Computed values

Compound, Symmetry, Method, Remark, Total spin moment per formula unit [μB]
CuHg(SeO3)2, #14, vdW-DF2, in its own antiferromagnetic order, 0.00
SnO2, #122, r2SCAN+rVV10, -, 0.00
Sr3InP3, #62, r2SCAN+rVV10, -, 0.00
Co4CuAgAl4, Pm, PBEsol+SOC, another spin order may be lower, 3.02
Cs4AgCu(HF2)F7, #47, r2SCAN+U+rVV10, -, 1.00
Y27GeN26, #225, HSE06, the magnetic order is undecided, 1.00
Ba2Mg2NiF10, #12, PBE+U, another spin order may be lower, 2.00
Ti3CrN4, #123, vdW-DF2, another spin order may be lower, 2.45
ThRu2P2, #139, PBEsol, -, 0.00
La4PdZn, #124, r2SCAN, -, 0.00
NbCoNiSi2, I-4m2, PBEsol, -, 0.24
Sr3Cr2O8, P-1, r2SCAN+U, -, 2.00
Co6Al5Si, #65, PBEsol, other calculations of this phase find no net moment, 1.19
LiCoF4, #65, r2SCAN+U, -, 0.00
Ni10SnSi, #12, N12, -, 0.00
InGeP, #31, r2SCAN+rVV10, -, 0.00